r²SCAN gives calcium rhodium germanide (Ca₃Rh₄Ge₄) (space group Immm) a free-carrier plasma energy without interband screening of 3.58 eV, an unscreened plasma energy (minimum over polarisation directions) of 2.66 eV, a lowest bulk plasmon energy of 14.74 eV, a plasmonic quality factor −ε_1/ε_2 at 633 nm of 0.24, an opaque-surface solar absorptance α_sol of 42 % and a T_lum (film thickness 10 nm) of 29 %.

r²SCAN gives Mg5Ni9P7 (space group P-6) a free-carrier plasma energy without interband screening of 1.83 eV, an unscreened plasma energy (minimum over polarisation directions) of 1.21 eV, a lowest bulk plasmon energy of 19.46 eV, a plasmonic quality factor −ε_1/ε_2 at 633 nm of 0.02, an opaque-surface solar absorptance α_sol of 49 % and a T_lum (film thickness 10 nm) of 38 %.

r²SCAN predicts that La₂CuCdAs₂O₂ (space group P4̄m2) has a free-carrier plasma energy without interband screening of 2.47 eV, an unscreened plasma energy (minimum over polarisation directions) of 0.57 eV, a lowest bulk plasmon energy of 1.35 eV, an above-plasmon transparency window width of 0.92 eV, an opaque-surface solar absorptance α_sol of 67 % and a T_lum (film thickness 10 nm) of 78 %.

r²SCAN gives magnesium rhodium platinum germanide (Mg₄RhPtGe₂) (space group P6̄m2) a free-carrier plasma energy without interband screening of 4.57 eV, an unscreened plasma energy (minimum over polarisation directions) of 0.90 eV, a lowest bulk plasmon energy of 15.31 eV, an opaque-surface solar absorptance α_sol of 47 %, a T_lum (film thickness 10 nm) of 30 % and a width of the energy range where the principal components of Re ε differ in sign of 0.37 eV.

r²SCAN gives SrMg₃Al₈ intermetallic (space group P3m1) a free-carrier plasma energy without interband screening of 5.24 eV, an unscreened plasma energy (minimum over polarisation directions) of 4.37 eV, a lowest bulk plasmon energy of 13.57 eV, a plasmonic quality factor −ε_1/ε_2 at 633 nm of 0.95, an opaque-surface solar absorptance α_sol of 20 % and a T_lum (film thickness 10 nm) of 14 %.

r²SCAN gives niobium indium carbide (Nb₂InC) (space group R3m) a free-carrier plasma energy without interband screening of 4.31 eV, an unscreened plasma energy (minimum over polarisation directions) of 2.47 eV, a lowest bulk plasmon energy of 17.73 eV, an opaque-surface solar absorptance α_sol of 47 %, a T_lum (film thickness 10 nm) of 24 % and a width of the energy range where the principal components of Re ε differ in sign of 0.01 eV.

r²SCAN predicts that Cu₃Au₈Ga₂ intermetallic (space group P2/m) has a free-carrier plasma energy without interband screening of 6.66 eV, an unscreened plasma energy (minimum over polarisation directions) of 6.21 eV, a plasmonic quality factor −ε_1/ε_2 at 633 nm of 2.2, an opaque-surface solar absorptance α_sol of 20 %, a T_lum (film thickness 10 nm) of 40 % and a width of the energy range where the principal components of Re ε differ in sign of 0.00 eV.

r²SCAN predicts that barium nickel copper germanide (BaNiCuGe₂) (space group I4̄m2) has a free-carrier plasma energy without interband screening of 4.63 eV, an unscreened plasma energy (minimum over polarisation directions) of 3.28 eV, a lowest bulk plasmon energy of 12.19 eV, a plasmonic quality factor −ε_1/ε_2 at 633 nm of 0.34, an opaque-surface solar absorptance α_sol of 44 % and a T_lum (film thickness 10 nm) of 43 %.

r²SCAN gives Ba₂CaGa₂ intermetallic (space group R3̄m) a free-carrier plasma energy without interband screening of 2.26 eV, an unscreened plasma energy (minimum over polarisation directions) of 1.93 eV, a lowest bulk plasmon energy of 9.66 eV, an opaque-surface solar absorptance α_sol of 51 %, a T_lum (film thickness 10 nm) of 26 % and a width of the energy range where the principal components of Re ε differ in sign of 0.00 eV.

r²SCAN predicts that Mg₃RhPd₂Ga₃ intermetallic (space group P6̄2m) has a free-carrier plasma energy without interband screening of 5.16 eV, an unscreened plasma energy (minimum over polarisation directions) of 4.69 eV, a lowest bulk plasmon energy of 14.65 eV, a plasmonic quality factor −ε_1/ε_2 at 633 nm of 0.72, an opaque-surface solar absorptance α_sol of 32 % and a T_lum (film thickness 10 nm) of 31 %.

r²SCAN gives iron nickel gold nitride (FeNi₂AuN) (space group P4/mmm) a free-carrier plasma energy without interband screening of 3.18 eV, an unscreened plasma energy (minimum over polarisation directions) of 2.55 eV, a lowest bulk plasmon energy of 14.87 eV, an opaque-surface solar absorptance α_sol of 47 %, a T_lum (film thickness 10 nm) of 30 % and a width of the energy range where the principal components of Re ε differ in sign of 0.00 eV.

r²SCAN gives Os₂Al₃ intermetallic (space group I4/mmm) a free-carrier plasma energy without interband screening of 4.40 eV, an unscreened plasma energy (minimum over polarisation directions) of 2.55 eV, a lowest bulk plasmon energy of 1.44 eV, an above-plasmon transparency window width of 0.00 eV, an opaque-surface solar absorptance α_sol of 55 % and a T_lum (film thickness 10 nm) of 38 %.

r²SCAN gives Cu2SF (space group R-3m) a free-carrier plasma energy without interband screening of 3.29 eV, an unscreened plasma energy (minimum over polarisation directions) of 2.32 eV, a lowest bulk plasmon energy of 1.79 eV, an above-plasmon transparency window width of 0.24 eV, an opaque-surface solar absorptance α_sol of 59 % and a T_lum (film thickness 10 nm) of 70 %.

r²SCAN gives Mg₃Cu₈In intermetallic (space group P3m1) a free-carrier plasma energy without interband screening of 5.45 eV, an unscreened plasma energy (minimum over polarisation directions) of 4.40 eV, a lowest bulk plasmon energy of 11.51 eV, a plasmonic quality factor −ε_1/ε_2 at 633 nm of 1.1, an opaque-surface solar absorptance α_sol of 22 % and a T_lum (film thickness 10 nm) of 30 %.

r²SCAN gives barium palladium indium germanide (BaPdIn₂Ge) (space group I4mm) a free-carrier plasma energy without interband screening of 4.95 eV, an unscreened plasma energy (minimum over polarisation directions) of 4.48 eV, a lowest bulk plasmon energy of 11.68 eV, an opaque-surface solar absorptance α_sol of 44 %, a T_lum (film thickness 10 nm) of 20 % and a width of the energy range where the principal components of Re ε differ in sign of 0.00 eV.

r²SCAN predicts that ZrCu₂Zn₃ intermetallic (space group P6/mmm) has a free-carrier plasma energy without interband screening of 4.56 eV, an unscreened plasma energy (minimum over polarisation directions) of 4.03 eV, a lowest bulk plasmon energy of 13.15 eV, a plasmonic quality factor −ε_1/ε_2 at 633 nm of 0.47, an opaque-surface solar absorptance α_sol of 39 % and a T_lum (film thickness 10 nm) of 34 %.